Calculated properties

Stillinger-Weber (force field) gives Cd7ZnS8 in P3m1 a unit cell volume (16 atoms) of 385.9 Å³.